Calculated properties

barium manganese tantalum oxide Ba₂MnTaO₆ (C2/c) / r2SCAN+U shifted to the HSE06 gap / calculated absorption edge offset above Eg: 0.10 eV / direct-transition absorption onset at α = 10 × 10⁴ cm⁻¹: 3.10 eV / coefficient of direct absorption for 589 nm light: 0.00 per μm / limiting efficiency of a 0.5-micrometre-thick solar cell based on the direct absorption spectrum: 7.6 %
intermetallic Hf₂FePtBi₂ (I4̄2d) / r2SCAN / cV(298 K): 0.140 J/g·K
Fe3(HPO4)4·4H2O (P21/c) / r2SCAN+U / occupation n_3d per Fe atom: 5.8 / centroid of the occupied Fe 3d PDOS (E_VBM = 0): -5.76 eV / occupation n_1s per H atom: 0.4 / centroid of the occupied H 1s PDOS (E_VBM = 0): -8.67 eV / occupation n_3p per P atom: 1.1 / centroid of the occupied P 3p PDOS (E_VBM = 0): -6.73 eV
iridium platinum phosphide IrPtP₄ (P2₁/c) / evGW0 / calculated bandgap energy: 0.97 eV
barium strontium iron oxide BaSr₄Fe₅O₁₅ (P4/mmm), at 300 K / r2SCAN+U (remark: metallic, and in good metals electrons carry most of the heat; the lattice part leaves out scattering by electrons, so may be too high) / intragrain lattice thermal conductivity along a for a grain size of 100 nm: 5.0 W/(m·K) / grain-interior phonon thermal conductivity parallel to b at 100 nm grain size: 5.0 W/(m·K) / c-axis lattice thermal conductivity of a single 100 nm grain: 3.1 W/(m·K)
chromium vanadium oxide CrV₃O₈ (Cm) / HSE06 / largest magnitude of the magnetisation integrated over one Cr-centred atomic sphere: 2.36 μB / largest magnitude of the magnetisation integrated over one V-centred atomic sphere: 0.73 μB / largest magnitude of the magnetisation integrated over one O-centred atomic sphere: 0.10 μB
potassium neptunium plutonium bromide K₂NpPuBr₈ (P1̄) / r2SCAN+U / ⟨q_Bader⟩(K): 0.86 e / ⟨q_Bader⟩(Np): 2.02 e / ⟨q_Bader⟩(Pu): 1.97 e / ⟨q_Bader⟩(Br): -0.71 e
intermetallic PtBe₅ (F4̄3m) / r2SCAN / elastic stiffness C11: 418 GPa / elastic stiffness C12: 52.1 GPa / elastic stiffness C44: 170 GPa
lanthanum chromium carbide La₃Cr₂C₆ (P6₃/m) / r2SCAN / La-site Vzz: 4.95 ×10²¹ V/m² / (Vxx − Vyy)/Vzz at the La site: 0.44 / La NQCC (absolute value): 24.7 MHz / position of the highest-frequency peak in the lanthanum NQR spectrum: 5.18 MHz
Y3GeN2 (P63/mmc) / r2SCAN / Ge-site Vzz: -24.4 ×10²¹ V/m² / (Vxx − Vyy)/Vzz at the Ge site: 0.00 / Ge NQCC (absolute value): 116 MHz / position of the highest-frequency peak in the germanium NQR spectrum: 19.3 MHz / N-site Vzz: 0.21 ×10²¹ V/m² / (Vxx − Vyy)/Vzz at the N site: 0.00
rubidium mercury neptunium chloride Rb₂HgNpCl₆ (R3̄) / r2SCAN+rVV10 / magnetic moment: 0.30 μB per atom
gallium aluminum nitride Ga₃AlN₄ (Amm2), +3% uniaxial strain along [001] / GFN1-xTB (tight binding) / mean atomic volume: 12.9 Å³ per atom
sodium strontium nickel oxide NaSr₆Ni₄O₁₅ (R32) / r2SCAN / maximum local magnetic moment: 0.14 μB / magnetisation μ0M: 0.04 T / absolute value of the spin polarization at EF: 100 %
beta-AuSe (C2/m) / r2SCAN+rVV10 / elastic stiffness C46: 5.6 GPa
Mo2CoPt8 (C2/m) / r2SCAN / (Vxx − Vyy)/Vzz at the Mo site: 0.31 / Co-site Vzz: 5.34 ×10²¹ V/m² / (Vxx − Vyy)/Vzz at the Co site: 0.35
intermetallic Mg₃CuGa₁₂ (P4/mmm) / r2SCAN / interband ε2 at 0.5 eV: 142 / interband ε2 at 0.75 eV: 161 / interband ε2 at 1 eV: 115 / interband ε2 at 1.25 eV: 69 / interband ε2 at 1.5 eV: 39 / interband ε2 at 2 eV: 17